DFT results

Compound & Space group & System & Theory & Remark & Result \\
\hline
CrFe14Ge & Cmmm & - & r²SCAN & - & site moments (Cr) -2.83 μB; site moments (Ge) -0.09 μB \\
Li$_{2}$CeTmSe$_{4}$ & #10 & - & r2SCAN shifted to the HSE06 gap & 4f levels left out & computed onset above band gap 0.25 eV; onset of direct absorption at 10 per μm 4.69 eV; direct absorption at 589 nm 0.00 per μm; efficiency of an ideal solar cell 0.5 μm thick by direct absorption 7.5 % \\
Ag$_{2}$CdSiTe$_{3}$S & #8 & gap: own, wavelength: 589, thickness: 500 & r²SCAN & - & computed height of the onset of absorption above the band gap 0.28 eV; computed Kane energy of the transition across the least direct gap 1.57 eV; refractive index at 589 nm 3.21; birefringence at 589 nm 0.318 \\
Zn5I2O12 & R3 & - & HSE & - & computed least direct gap 2.68 eV; computed band gap with spin-orbit coupling 2.60 eV \\
HfPt8 & I4/mmm & - & r²SCAN & - & unscreened plasma energy of free electrons 5.95 eV; least unscreened plasma energy over polarisations 5.81 eV; plasmonic quality −ε1/ε2 at 633 nm 0.37; sunlight absorbed by an opaque piece 32 %; daylight through a 10 nm film 21 %; width of hyperbolic range 0.00 eV \\
Ba3Ag2Te4 & C2/m & - & r2SCAN+rVV10 and r2SCAN & - & electron Frohlich coupling 1.62; electron polaron binding 26 meV; electron polaron mass 0.74 m_e; hole Frohlich coupling 1.66; hole polaron binding 27 meV; hole polaron mass 0.79 m_e \\
CrIn & #129 & - & HSE & not the ground state; doubtful & elastic constant C44 -543.4 GPa \\
Sc2ZrRu3Si3 & Amm2 & - & r²SCAN & - & magnetisation 0.005 T; spin polarisation at Fermi level 7 % \\
Cu$_{6}$AuGe & #187 & - & r²SCAN & - & electrons per atom (filled shells, Cu 3d) 9.8; band centre from the Fermi level (filled shells, Cu 3d) -3.11 eV; electrons per atom (filled shells, Au 5d) 9.7; band centre from the Fermi level (filled shells, Au 5d) -5.28 eV; electrons per atom (filled shells, Ge 4s) 1.6; band centre from the Fermi level (filled shells, Ge 4s) -8.97 eV \\
CuAuAgIn & #131 & - & GGA-PBEsol & - & lowest optical phonon at the zone centre (negative if imaginary) 47.63 cm⁻¹; resistivity from phonons at 300 K (in the basal plane) 6.679 μΩ cm; resistivity from phonons at 300 K (along c) 9.833 μΩ cm; electron-phonon coupling constant λ 0.398; electrons' mean free path at 300 K 12.91 nm \\
CoP$_{2}$ & #14 & (010) face, P termination above Co & r²SCAN & - & surface energy 1.79 J/m² \\
Ca2PbCl6 & P-31m & - & r2SCAN+rVV10 & - & mean Bader basin volume (Ca) 13.0 Å³; mean Bader basin volume (Pb) 24.6 Å³; mean Bader basin volume (Cl) 34.3 Å³ \\